{"compound": "Au4La3Zn2", "space_group": "Amm2", "method": "r2SCAN meta-GGA", "field gradient Vzz (Zn) [×10²¹ V/m²]": 1.18, "field gradient's asymmetry (Zn)": 0.15, "quadrupole coupling size (Zn) [MHz]": 3.47, "highest NQR line (Zn) [MHz]": 1.04}
{"compound": "L13 CuPt3", "method": "r2SCAN meta-GGA", "field gradient Vzz (Cu) [×10²¹ V/m²]": -1.44, "field gradient's asymmetry (Cu)": 0.56, "quadrupole coupling size (Cu) [MHz]": 7.66, "highest NQR line (Cu) [MHz]": 4.03}
{"compound": "Y2Mo3Ge4", "space_group": "P21/c", "method": "r2SCAN meta-GGA", "field gradient Vzz (Y) [×10²¹ V/m²]": 2.37, "field gradient's asymmetry (Y)": 0.72}
{"compound": "MgPd8Sb2", "space_group": "Immm", "method": "r2SCAN meta-GGA", "field gradient Vzz (Mg) [×10²¹ V/m²]": 0.10, "field gradient's asymmetry (Mg)": 0.31, "quadrupole coupling size (Mg) [MHz]": 0.498, "highest NQR line (Mg) [MHz]": 0.147, "field gradient Vzz (Sb) [×10²¹ V/m²]": 3.20, "field gradient's asymmetry (Sb)": 0.90}
{"compound": "C14H20BClFeOSn", "space_group": "P-1", "method": "r²SCAN+rVV10", "field gradient Vzz (Cl) [×10²¹ V/m²]": 12.9, "field gradient's asymmetry (Cl)": 0.04, "quadrupole coupling size (Cl) [MHz]": 25.6, "highest NQR line (Cl) [MHz]": 12.8}
{"compound": "Ga2Li4PdRu", "space_group": "P-4m2", "method": "r2SCAN meta-GGA", "field gradient Vzz (Ga) [×10²¹ V/m²]": -4.81, "field gradient's asymmetry (Ga)": 0.87, "quadrupole coupling size (Ga) [MHz]": 19.9, "highest NQR line (Ga) [MHz]": 11.1}
{"compound": "Ag3SbCl8", "space_group": "C222", "method": "r²SCAN+rVV10", "field gradient Vzz (Sb) [×10²¹ V/m²]": -5.66, "field gradient's asymmetry (Sb)": 0.05, "quadrupole coupling size (Sb) [MHz]": 74.3, "highest NQR line (Sb) [MHz]": 22.3}
{"compound": "Tl8NpSe6", "space_group": "R-3", "method": "r²SCAN+rVV10", "field gradient Vzz (Se) [×10²¹ V/m²]": 6.16, "field gradient's asymmetry (Se)": 0.77}
{"compound": "P2Ru3Ti", "space_group": "Pmc21", "method": "r2SCAN meta-GGA", "field gradient Vzz (Ti) [×10²¹ V/m²]": -1.35, "field gradient's asymmetry (Ti)": 0.54, "quadrupole coupling size (Ti) [MHz]": 8.07, "highest NQR line (Ti) [MHz]": 1.68}
{"compound": "C15H16ClCuN3O2", "space_group": "P-1", "method": "r²SCAN+rVV10", "field gradient Vzz (Cu) [×10²¹ V/m²]": -9.86, "field gradient's asymmetry (Cu)": 0.33, "quadrupole coupling size (Cu) [MHz]": 52.5, "highest NQR line (Cu) [MHz]": 26.7, "field gradient Vzz (Cl) [×10²¹ V/m²]": 11.4, "field gradient's asymmetry (Cl)": 0.16}
{"compound": "Cd3(CO3)(SeO3)(OH)2", "space_group": "Pnma", "method": "r²SCAN+rVV10", "field gradient Vzz (H) [×10²¹ V/m²]": 4.36, "field gradient's asymmetry (H)": 0.01, "quadrupole coupling size (H) [MHz]": 0.302, "highest NQR line (H) [MHz]": 0.227, "field gradient Vzz (C) [×10²¹ V/m²]": 3.02, "field gradient's asymmetry (C)": 0.12}
{"compound": "Al3Ga4InSr2", "space_group": "P-4m2", "method": "r2SCAN meta-GGA", "field gradient Vzz (Sr) [×10²¹ V/m²]": 1.69, "field gradient's asymmetry (Sr)": 0.21, "quadrupole coupling size (Sr) [MHz]": 12.5, "highest NQR line (Sr) [MHz]": 2.07, "field gradient Vzz (In) [×10²¹ V/m²]": -7.73, "field gradient's asymmetry (In)": 0.00}
{"compound": "GaPr2", "space_group": "Pnma", "method": "r2SCAN meta-GGA", "field gradient Vzz (Ga) [×10²¹ V/m²]": 2.06, "field gradient's asymmetry (Ga)": 0.98, "quadrupole coupling size (Ga) [MHz]": 8.53, "highest NQR line (Ga) [MHz]": 4.90}
{"compound": "AuBa2PtZn", "space_group": "P21/m", "method": "r2SCAN meta-GGA", "field gradient Vzz (Zn) [×10²¹ V/m²]": -4.52, "field gradient's asymmetry (Zn)": 0.96, "quadrupole coupling size (Zn) [MHz]": 13.3, "highest NQR line (Zn) [MHz]": 3.55}
{"compound": "Nb3O2Cl5", "space_group": "Pnnm", "method": "r2SCAN meta-GGA", "field gradient Vzz (O) [×10²¹ V/m²]": 0.91, "field gradient's asymmetry (O)": 0.63, "quadrupole coupling size (O) [MHz]": 0.564, "highest NQR line (O) [MHz]": 0.159}
{"compound": "Ir2Mg3Y3Zn", "space_group": "P-62m", "method": "r2SCAN meta-GGA", "field gradient Vzz (Y) [×10²¹ V/m²]": 5.52, "field gradient's asymmetry (Y)": 0.75, "field gradient Vzz (Mg) [×10²¹ V/m²]": -0.58, "field gradient's asymmetry (Mg)": 0.66, "quadrupole coupling size (Mg) [MHz]": 2.80, "highest NQR line (Mg) [MHz]": 0.784}
{"compound": "Ag3Cl4F", "space_group": "Cc", "method": "r²SCAN+rVV10", "field gradient Vzz (F) [×10²¹ V/m²]": -10.3, "field gradient's asymmetry (F)": 0.50}
{"compound": "EuPSn", "space_group": "P4/nmm", "method": "r²SCAN+rVV10", "field gradient Vzz (P) [×10²¹ V/m²]": 7.93, "field gradient's asymmetry (P)": 0.00}
{"compound": "BaO6TeU", "space_group": "P-31c", "method": "r2SCAN meta-GGA", "field gradient Vzz (Te) [×10²¹ V/m²]": -6.09, "field gradient's asymmetry (Te)": 0.00, "field gradient Vzz (O) [×10²¹ V/m²]": 5.68, "field gradient's asymmetry (O)": 0.10, "quadrupole coupling size (O) [MHz]": 3.52, "highest NQR line (O) [MHz]": 1.05}
{"compound": "CrCs2H5", "space_group": "P4/mmm", "method": "r2SCAN meta-GGA", "field gradient Vzz (Cs) [×10²¹ V/m²]": -15.3, "field gradient's asymmetry (Cs)": 0.60, "quadrupole coupling size (Cs) [MHz]": 1.27, "highest NQR line (Cs) [MHz]": 0.261, "field gradient Vzz (Cr) [×10²¹ V/m²]": 10.4, "field gradient's asymmetry (Cr)": 0.00}
{"compound": "KTlSe", "space_group": "P21/m", "method": "r²SCAN+rVV10", "field gradient Vzz (Se) [×10²¹ V/m²]": -6.08, "field gradient's asymmetry (Se)": 0.58}
{"compound": "C2H8AgAsF6N2", "space_group": "Pnma", "method": "r²SCAN+rVV10", "field gradient Vzz (Ag) [×10²¹ V/m²]": -25.3, "field gradient's asymmetry (Ag)": 0.09, "field gradient Vzz (C) [×10²¹ V/m²]": 2.63, "field gradient's asymmetry (C)": 0.30, "field gradient Vzz (As) [×10²¹ V/m²]": -0.84, "field gradient's asymmetry (As)": 0.05}
{"compound": "C15H11ClO2", "space_group": "P-1", "method": "r²SCAN+rVV10", "field gradient Vzz (Cl) [×10²¹ V/m²]": 34.2, "field gradient's asymmetry (Cl)": 0.16, "quadrupole coupling size (Cl) [MHz]": 67.6, "highest NQR line (Cl) [MHz]": 34.0}
{"compound": "SrY2Si3O10", "space_group": "P21/m", "method": "r2SCAN meta-GGA", "field gradient Vzz (Sr) [×10²¹ V/m²]": 7.95, "field gradient's asymmetry (Sr)": 0.88, "quadrupole coupling size (Sr) [MHz]": 58.6, "highest NQR line (Sr) [MHz]": 9.13, "field gradient Vzz (Y) [×10²¹ V/m²]": 9.43, "field gradient's asymmetry (Y)": 0.33}
{"compound": "Sc6Ge2Te3S", "space_group": "C2/m", "method": "r2SCAN meta-GGA", "field gradient Vzz (Ge) [×10²¹ V/m²]": 0.50, "field gradient's asymmetry (Ge)": 0.53, "quadrupole coupling size (Ge) [MHz]": 2.38, "highest NQR line (Ge) [MHz]": 0.388, "field gradient Vzz (S) [×10²¹ V/m²]": 0.99, "field gradient's asymmetry (S)": 0.19}
{"compound": "LiMnP", "space_group": "P4/nmm", "method": "r2SCAN meta-GGA", "field gradient Vzz (Li) [×10²¹ V/m²]": -0.08, "field gradient's asymmetry (Li)": 0.00, "quadrupole coupling size (Li) [MHz]": 0.078, "highest NQR line (Li) [MHz]": 0.039, "field gradient Vzz (Mn) [×10²¹ V/m²]": 2.53, "field gradient's asymmetry (Mn)": 0.00}
{"compound": "AgLa2Sn", "space_group": "P4/mmm", "method": "r2SCAN meta-GGA", "field gradient Vzz (Sn) [×10²¹ V/m²]": -2.31, "field gradient's asymmetry (Sn)": 0.00}
{"compound": "Tl2AuAsS4", "space_group": "P21/m", "method": "r²SCAN+rVV10", "field gradient Vzz (As) [×10²¹ V/m²]": 3.99, "field gradient's asymmetry (As)": 0.94, "quadrupole coupling size (As) [MHz]": 30.0, "highest NQR line (As) [MHz]": 17.1}
{"compound": "B4HfSc", "space_group": "P6/mmm", "method": "r2SCAN meta-GGA", "field gradient Vzz (Sc) [×10²¹ V/m²]": 1.43, "field gradient's asymmetry (Sc)": 0.00, "quadrupole coupling size (Sc) [MHz]": 7.60, "highest NQR line (Sc) [MHz]": 1.63, "field gradient Vzz (Hf) [×10²¹ V/m²]": 9.45, "field gradient's asymmetry (Hf)": 0.00}
{"compound": "CaO5V3", "space_group": "P21/m", "method": "r²SCAN+U", "field gradient Vzz (Ca) [×10²¹ V/m²]": 3.62, "field gradient's asymmetry (Ca)": 0.14, "quadrupole coupling size (Ca) [MHz]": 3.57, "highest NQR line (Ca) [MHz]": 0.763}
{"compound": "In5LaRh2", "space_group": "Immm", "method": "r2SCAN meta-GGA", "field gradient Vzz (La) [×10²¹ V/m²]": 14.4, "field gradient's asymmetry (La)": 0.21, "quadrupole coupling size (La) [MHz]": 71.5, "highest NQR line (La) [MHz]": 15.3, "field gradient Vzz (Rh) [×10²¹ V/m²]": -1.94, "field gradient's asymmetry (Rh)": 0.21}
{"compound": "AuLa6Te2", "space_group": "P-62m", "method": "r²SCAN+rVV10", "field gradient Vzz (Te) [×10²¹ V/m²]": -5.83}